r²SCAN+rVV10 predicts that Fm-3m RbBr(100) on P42/mnm SnO2(100) has a work per unit area to separate the interface into two free surfaces of 0.448 J/m2, a shortest film–substrate distance of 2.69 Å and an interface dipole potential of -2.48 eV. r²SCAN+rVV10 predicts that the F-43m GaP(110)/Fd-3m Ca2Ta2O7(110) interface has a work per unit area to separate the interface into two free surfaces of 0.845 J/m2, a shortest film–substrate distance of 1.97 Å and an interface dipole potential of 1.28 eV. r²SCAN+rVV10 gives I4/mcm Pt3Ge(101) on P63mc BeO(0001)A (remark: this method failed a lab check: work of separation) a work per unit area to separate the interface into two free surfaces of 0.952 J/m2. r²SCAN+rVV10 predicts that P63/mmc Os(0001) on P63/mmc Mg(0001) has a work per unit area to separate the interface into two free surfaces of 3.09 J/m2, a shortest film–substrate distance of 2.63 Å and a contact potential of 1.60 eV. r²SCAN+rVV10 predicts that the Fm-3m Cu(110)/Pm-3m CsAu(110) interface (remark: this method failed a lab check: work of separation) has a work per unit area to separate the interface into two free surfaces of 1.37 J/m2. r²SCAN+rVV10 predicts that the Fd-3m ZrMo2(100)/Amm2 BaTiO3(010) interface (remark: this method failed a lab check: work of separation) has a work per unit area to separate the interface into two free surfaces of 2.19 J/m2. r²SCAN+rVV10 gives Fm-3m LaBi(100) on C2/m TiO(20-1) a work per unit area to separate the interface into two free surfaces of 1.05 J/m2, a shortest film–substrate distance of 2.56 Å and a contact potential of 0.99 eV. r²SCAN+rVV10 gives the Fd-3m PrPt2(100)/R-3m CdCN2(01-12) interface (remark: this method failed a lab check: work of separation) a work per unit area to separate the interface into two free surfaces of 1.63 J/m2. r²SCAN+rVV10 gives Fm-3m LaS(100) on Pnma LaYO3(100) (remark: this method failed a lab check: work of separation) a work per unit area to separate the interface into two free surfaces of 0.98 J/m2. r²SCAN+rVV10 gives P-6m2 TaN(11-20) on I4/mcm Ta5Ge3(101) a work per unit area to separate the interface into two free surfaces of 4.53 J/m2, a shortest film–substrate distance of 1.98 Å and a contact potential of 0.80 eV. r²SCAN+rVV10 gives the Cmcm ScSi(111)/Im-3m W(110) interface a work per unit area to separate the interface into two free surfaces of 4.33 J/m2, a shortest film–substrate distance of 2.53 Å and a contact potential of -0.839 eV. r²SCAN+rVV10 gives the P-4m2 AlInAs2(100) [zincblende (110)]/P4/nmm BiOI(001) interface a work per unit area to separate the interface into two free surfaces of 0.245 J/m2, a shortest film–substrate distance of 3.67 Å and an interface dipole potential of 0.306 eV. r²SCAN+rVV10 predicts that the Cmcm ZrSi(010)/R-3m PdCoO2(01-12) interface, lattice match 3 has a work per unit area to separate the interface into two free surfaces of 2.49 J/m2, a shortest film–substrate distance of 1.69 Å and a contact potential of -0.486 eV. r²SCAN+rVV10 predicts that Fe(110) on GeO2(101) (rutile structure) (remark: this method failed a lab check: a work of adhesion's change between two substrates) has a reversible work per unit area to separate the interface into two free surfaces of 2.66 J/m2, an interfacial work of adhesion (bounded above by 2γ of the metal) of 2.66 J/m2 and a contact angle of 93.6 degrees. r²SCAN+rVV10 gives C2/m NbAs2(001) on C2/m Ta2Te3(20-1) a work per unit area to separate the interface into two free surfaces of 0.99 J/m2, a shortest film–substrate distance of 2.63 Å and a contact potential of -0.83 eV. r²SCAN+rVV10 predicts that TiO2-terminated cubic perovskite-structured BaTiO3(001) with a Ni(001) overlayer (remark: this method failed a lab check: a work of adhesion's change between two substrates) has a reversible work per unit area to separate the interface into two free surfaces of 2.09 J/m2, an interfacial work of adhesion (bounded above by 2γ of the metal) of 2.09 J/m2 and a contact angle of 107 degrees. r²SCAN+rVV10 gives the Cmcm YGe(001)/Fm-3m Cu(110) interface, lattice match 4 a work per unit area to separate the interface into two free surfaces of 2.44 J/m2, a shortest film–substrate distance of 2.29 Å and a contact potential of -1.21 eV. r²SCAN+rVV10 predicts that the Pnma LaInO3(100)/Fd-3m Co3O4(110) interface has a work per unit area to separate the interface into two free surfaces of 2.78 J/m2, a shortest film–substrate distance of 1.85 Å and an interface dipole potential of -1.29 eV.